Simulation summary

Bi₃(TeO₆)(BO₃) [P6₃, no. 173] by optB86b-vdW -> formation energy -1.57 eV/atom
GaSbO₄ [F-43m, no. 216] by PBEsol -> formation energy -1.28 eV/atom